Simulation summary

| Formula | Symmetry | Theory | Remark | Result | measured |
|---|---|---|---|---|---|
| orthorhombic zinc chloride | - | r²SCAN | - | na 1.732; index of refraction for b-polarized light 1.714; nc 1.735 | ZnCl2 (phase not stated): refractive index 1.687 (single crystal, at 589 nm, in the basal plane, 298 K); ZnCl2 (α, I-42d): refractive index 1.713 (at 589 nm, along c) |
| Hg2Cd2SSe3 | #156 | r²SCAN | doubtful: the gap is so narrow that the bands may be crossed or inverted | calculated Eg 0.13 eV | - |
| BiGa2Y6 | #71 | r²SCAN | - | size of the spin moment per yttrium atom with spin-orbit interaction included 0.21 μ_B | - |
| Ag2V3TeS6 | Pm | r²SCAN | - | stiffness coefficient c46 0.1 GPa | - |